First-principles data

Compound, Space group, Theory, Calculated band gap [eV]
LaInTe2, R3m, HSE06 hybrid DFT, 0.78
V2O3F, Cmcm, r2SCAN+U, 1.31